First-principles data

With r2SCAN, we obtain for Mn2BeSi3 (space group I4_1md, no. 109) a conventional cell volume (24 atoms) of 252.2 Å³. With r2SCAN, we obtain for Pd2Ni3Ir3Si8 (space group Cm, no. 8) a cell volume (Z = 2) of 433.6 Å³. Calculations on Sn3Si2GeO12 (space group P2) with rigid-ion Morse (force field) yield a cell volume V of 310.4 Å³, a number of atoms in the cell of 18 and a volume per atom of 17.24 Å³. Calculations on LiTl2AlF6 (space group Fm-3m, no. 225) with r2SCAN yield a volume of the unit cell (Z = 4) of 539.6 Å³. With PBE, we obtain for CaP2O3N2 (space group Pmc2_1, no. 26) a volume of the conventional unit cell (16 atoms) of 213.9 Å³. With r2SCAN, we obtain for BaAgAsTe3 (space group P2_1/m, no. 11) a unit cell volume of 379.6 Å³, a number of atoms in the cell of 12 and a volume per atom of 31.63 Å³. Calculations on Bi2WO6 (space group Pca21) with optB86b-vdW yield a volume of the conventional unit cell of 492.1 Å³, a number of atoms in the cell of 36 and a volume per atom of 13.67 Å³. Calculations on AuCuAl (space group Ama2, no. 40) with r2SCAN+SOC yield a volume of the conventional unit cell of 171.4 Å³ and a number of atoms in the cell of 12. With r2SCAN, we obtain for Ni4GeSi (space group Pnma) a cell volume of 275.3 Å³ and a number of formula units Z of 4. Calculations on SrAl2O4 (space group C2) with rigid-ion Morse (force field) yield a volume of the unit cell of 373.0 Å³ and a number of atoms in the cell of 28. With r2SCAN, we obtain for ScZr2TiO (space group P4/mmm) a conventional cell volume of 88.85 Å³ and a number of atoms in the cell of 5. Calculations on PbB2SiO6 (space group R-3) with SevenNet-0 (machine-learned potential) yield a cell volume (hexagonal axes, 30 atoms) of 321.9 Å³. Calculations on LiCdZn (space group P3m1, no. 156) with r2SCAN yield a unit cell volume of 50.25 Å³ and a number of formula units Z of 1. Calculations on Ca3Mg (space group P-6m2) with BEEF-vdW yield a unit cell volume (Z = 1) of 154.0 Å³. Calculations on Li5BrI4 (space group I4/mmm, no. 139) with PET-MAD-S 1.6 (machine-learned potential) yield a unit cell volume (20 atoms) of 515.2 Å³. Calculations on C5H9F4Hg2NO2 (space group P1, no. 1) with rVV10 yield a unit cell volume (Z = 2) of 480.8 Å³.